First-principles data

Q: What does r2SCAN+SOC give for the tetragonal Pd3Te (110) surface in I-4 (14.4 Å thin film)?
A: The average DOS within approximately ±0.2 eV of the Fermi level is 0.412 states/eV per atom.

Q: What does r2SCAN+rVV10 give for PmBiO2Br2 in P4mm?
A: The in-plane (ab) hole effective mass is 1.2 m_e and the c-axis hole mass mh,c is 6.9 m_e.